DFT results

Compound & Space group & Case & Method & Remark & Result \\
\hline
sapphire (Al2O3) & - & complex of a carbon-for-oxygen substitution and a carbon-for-oxygen substitution & HSE & C_O–C_O(+8) may not be converged; the host may rearrange around C_O–C_O(+8); a level of C_O–C_O may be missing & net spin moment (charge +8) 0 μB \\
Ca3MgGe6 & No. 6 & - & GGA-PBEsol & - & density of states within about 0.2 eV of the Fermi level 0.169 states/eV per atom \\
Ce2PuTaN6 & No. 14 & - & r²SCAN & - & energy above hull 66 meV/atom; cohesive energy 6.20 eV/atom; density 9.69 g/cm³; formation energy with spin-orbit coupling -1.454 eV/atom \\
Sr2PtZn & No. 11 & - & r²SCAN & - & bulk modulus 38 GPa \\
Ba3Ag2In3 & Cmcm & - & r²SCAN & - & states at the Fermi level per eV per atom of its element (Ba 5d) 0.73; states at the Fermi level per eV per atom of its element (Ag 4d) 0.067; states at the Fermi level per eV per atom of its element (In 5s) 0.049; states at the Fermi level per eV per atom of its element (In 5p) 1.20 \\
Zr2NbCd3 & No. 123 & - & r²SCAN & - & volume 21.2 Å³ per atom \\
BaCu2As2 & No. 123 & - & r²SCAN & without LO-TO splitting & top optical phonon 218 cm⁻¹ \\
ScMgGe & No. 62 & - & r²SCAN & - & resistivity times mean free path along worst axis 26.5 ×10⁻¹⁶ Ω m²; spin polarisation of current 9 % \\
C36H34O2 & No. 2 & - & r2SCAN+rVV10 & - & volume 8.7 Å³ per atom \\
Ba3Sc2F12 & P4/mbm & - & r2SCAN + SOC & - & r2SCAN gap with the coupling 6.84 eV \\
Sr2BiRhO6 & No. 12 & - & r²SCAN & - & volume 13.5 Å³ per atom \\
MgZnSi2As4 & No. 82 & holes & HSE06 + SOC & - & highest power factor over relaxation time (with a coefficient of at least 100 microvolt per K, 300 K) 8.1 ×10¹⁰ W/(m K² s); highest power factor over relaxation time (with a coefficient of at least 100 microvolt per K, 600 K) 33 ×10¹⁰ W/(m K² s) \\
Ni3Zn3Ge & No. 166 & - & r²SCAN & - & nearest neighbours (Ni–Ge) 2.44 Å; nearest neighbours (Ni–Zn) 2.44 Å \\
Ti2Ge & No. 189 & - & r²SCAN & - & energy of formation -0.67 eV per atom \\
SrSc2O4 & C2/m & - & r2SCAN+D3(BJ) & - & theoretical smallest direct gap 4.093 eV \\
MoMn & No. 166 & - & r²SCAN & - & volume 14.0 Å³ per atom \\
Ba2PtGaN & No. 11 & - & r2SCAN+rVV10 & - & reflectance (450 nm) 40 %; reflectance (550 nm) 36 %; reflectance (633 nm) 30 %; reflectance (650 nm) 28 % \\
Sr2Ca2MnFe3O12 & No. 6 & - & HSE & - & sizes of the largest moments within atomic spheres (Fe) 3.55 μB; sizes of the largest moments within atomic spheres (Mn) 2.79 μB \\
Sr2AuGaN & P21/m & - & r²SCAN & - & nearest neighbours (Ga–N) 1.87 Å; nearest neighbours (Sr–N) 2.55 Å; nearest neighbours (Au–Ga) 2.58 Å \\
melt-quenched amorphous Sc2O3 & - & phosphorus-for-scandium substitution, arithmetic mean over sites & r²SCAN & the same calculation in HSE06 failed its lab check; a learned potential made the glass & transition level above valence band (+2/+1) 3.75 eV; transition level above valence band (+1/0) 1.99 eV; transition level above valence band (0/-1) 3.95 eV; transition level above valence band (+2/0) 2.87 eV \\
ZrGeSi2O8 & No. 6 & - & evGW0@PBEsol & - & theoretical band gap 3.87 eV \\
hexagonal Cs2NaFeF6 & No. 166 & - & HSE & - & sizes of the largest moments within atomic spheres (Fe) 4.14 μB \\
Fr3RhF7 & P4/mbm & - & r²SCAN & - & nearest neighbours (Rh–F) 1.90 Å; nearest neighbours (Fr–F) 3.04 Å \\
AuTlSb & No. 33 & - & r2SCAN+rVV10 & - & resistivity times mean free path along worst axis 87.5 ×10⁻¹⁶ Ω m² \\